Computed values

GGA-PBEsol run on TaAsS in P21/c finished: unit cell volume (Z = 4) = 213.7 Å³, volume per atom = 17.81 Å³
SevenNet-l3i5 (machine-learned potential) run on SiGe3O8 in Pmm2, no. 25 finished: volume of the conventional unit cell = 222.3 Å³, number of formula units Z = 2, volume per atom = 9.262 Å³
LDA run on HgZnS2 in Pna21, no. 33 finished: unit cell volume = 343.4 Å³, number of formula units Z = 4, volume per atom = 21.46 Å³
r²SCAN+rVV10 run on Tl4TeBrF in P21/m, no. 11 finished: volume of the conventional unit cell = 430.9 Å³, number of formula units Z = 2, volume per atom = 30.78 Å³
r²SCAN+rVV10 run on Y3Si4 in Cmcm, no. 63 finished: unit cell volume (Z = 4) = 584.1 Å³
GGA-PBE run on Ba2TiSnO6 in Fm-3m, no. 225 finished: unit cell volume (40 atoms) = 550.9 Å³
GGA-PBEsol run on VMoN2 in P-6m2, no. 187 finished: unit-cell volume (8 atoms) = 72.90 Å³
r²SCAN+U run on Cs2Ti2O5 in Fdd2 finished: unit cell volume (72 atoms) = 1576 Å³, volume per atom = 21.89 Å³
r²SCAN+U run on GeVO4 in Cmmm finished: cell volume = 114.6 Å³, number of formula units Z = 2
r²SCAN+SOC run on Pd4Au3Al in I4/mmm, no. 139 finished: unit cell volume (16 atoms) = 249.9 Å³
r²SCAN run on ScNi2B2 in Cmmm finished: conventional cell volume = 104.8 Å³, number of atoms in the cell = 10
r²SCAN run on MgTiOs2 in Cmmm, no. 65 finished: conventional cell volume (Z = 2) = 118.6 Å³
r²SCAN run on UFeAl in P-62m, no. 189 (remark: doubtful) finished: unit cell volume = 154.3 Å³, number of formula units Z = 3
SevenNet-0 (machine-learned potential) run on Cs2LaTa2O8 in P4/mmm, no. 123 finished: cell volume V = 236.9 Å³, number of atoms in the cell = 13
r²SCAN run on PtS in P42/mmc, no. 131 finished: unit cell volume (Z = 2) = 74.71 Å³, volume per atom = 18.68 Å³
CHGNet 0.3.0+D3(BJ) (machine-learned potential) run on Sc2AlN3 in P-3m1 finished: cell volume V (Z = 1) = 60.89 Å³
r²SCAN run on Y2InN3 in Immm, no. 71 finished: volume of the conventional unit cell = 168.2 Å³, number of formula units Z = 2
PET-OMat-S (machine-learned potential) run on FeNiB8 in C2/m, no. 12 finished: cell volume V (20 atoms) = 151.0 Å³, volume per atom = 7.548 Å³
r²SCAN+rVV10 run on Ca2HfSnN4 in R-3m finished: unit-cell volume (hexagonal axes, Z = 3) = 310.1 Å³
SevenNet-0 (machine-learned potential) run on MgZn3Se2Te2 in P3m1, no. 156 finished: unit cell volume = 221.4 Å³, number of formula units Z = 1, volume per atom = 27.68 Å³
HSE06 run on HfSi2N4 in R-3m, no. 166 finished: unit-cell volume (hexagonal axes) = 241.1 Å³, number of formula units Z = 3
GFN1-xTB (tight binding) run on CuPt-ordered Al0.5Ga0.5As finished: volume of the conventional unit cell (hexagonal axes) = 273.8 Å³, number of atoms in the cell = 12, volume per atom = 22.82 Å³
r²SCAN run on CaIrAl2 in Cmcm finished: cell volume = 322.2 Å³, number of atoms in the cell = 16
PET-OMat-S (machine-learned potential) run on V15Cr in Cmmm finished: unit-cell volume = 425.8 Å³, number of atoms in the cell = 32
BEEF-vdW run on NaHf2N3 in P-3m1, no. 164 finished: unit cell volume = 76.65 Å³, number of formula units Z = 1
GGA-PBEsol run on TbPtC2 in Amm2 finished: cell volume = 108.4 Å³, number of atoms in the cell = 8
GGA-PBE run on beta-quartz GeO2 in P6222 finished: volume of the unit cell = 151.5 Å³, number of formula units Z = 3
r²SCAN run on BaAuAgGe2 in F222, no. 22 finished: cell volume V (20 atoms) = 456.9 Å³
r²SCAN run on Ni3InH in P63/mmc, no. 194 finished: cell volume V = 104.2 Å³, number of atoms in the cell = 10
rVV10 run on GeTe in Fmmm, no. 69 (remark: doubtful: it relaxed to a cell whose proportions differ from the given one's by over 8%) finished: unit cell volume (Z = 8) = 466.3 Å³, volume per atom = 29.15 Å³
r²SCAN run on LiMg5Mn2Se8 in I-4m2 finished: volume of the unit cell = 819.5 Å³, number of atoms in the cell = 32
r²SCAN run on Ru5Ir3B4 in P-6m2, no. 187 finished: unit-cell volume (12 atoms) = 137.3 Å³